linzhiite (iron disilicide) was studied in r2SCAN, where its volume of the unit cell (3 atoms) equals 36.67 Å³.
Within r2SCAN, K₃(S₂O₇)(HSO₄) (space group P2₁/c) is found to have a volume of the conventional unit cell (72 atoms) of 1045 Å³ and a volume per atom of 14.51 Å³.
Rb₂MgHfO₂F₄ (space group P4/mmm) was studied in r2SCAN, where its unit cell volume (Z = 1) equals 140.9 Å³.
Within rev-vdW-DF2, ScSiTe3 (space group P-31m) is found to have a unit-cell volume (10 atoms) of 302.0 Å³.
K₃Na₂Br₅ (space group I4/mmm) was studied in PBEsol, where its cell volume (20 atoms) equals 637.0 Å³.
Within PBEsol+U, LaAgO₂ (space group P6₃/mmc) is found to have a cell volume of 153.7 Å³, a number of formula units Z of 2 and a volume per atom of 19.21 Å³.
TaFe₃ (space group P6₃/mmc) was studied in r2SCAN, where its cell volume V equals 104.3 Å³ and its number of formula units Z equals 2.
Within r²SCANh, Fe₃Al₂Si₃ (space group P1̄) is found to have a unit-cell volume (Z = 2) of 188.5 Å³.
Within r²SCAN+rVV10, GaSnTaS₅ (space group P1̄) is found to have a unit-cell volume (64 atoms) of 1434 Å³.
Within r2SCAN, Ti₆C₂ON₃ (space group C2/m) is found to have a cell volume (24 atoms) of 234.5 Å³.
NdCo₄B₄ (space group P4₂/n) was studied in PBE, where its conventional cell volume (Z = 2) equals 188.8 Å³.
SeO₂ (selenious anhydride) (space group Ama2) was studied in r²SCAN+rVV10, where its volume of the unit cell (12 atoms) equals 166.9 Å³.
Within r²SCAN+rVV10, Cd3O2Cl2 (space group P21/c) is found to have a cell volume (Z = 2) of 271.6 Å³.
Ti₃Fe₅RuSi₃ (space group Imm2) was studied in r²SCAN+rVV10, where its cell volume equals 277.1 Å³ and its number of formula units Z equals 2.
Within SevenNet-0 (machine-learned potential), La₂RuLi₃ (space group R3̄m) is found to have a cell volume V (hexagonal axes) of 384.3 Å³ and a number of atoms in the cell of 18.
Within r2SCAN, Ba₂CdS₂F₂ (space group P4̄m2) is found to have a volume of the conventional unit cell of 163.2 Å³ and a number of formula units Z of 1.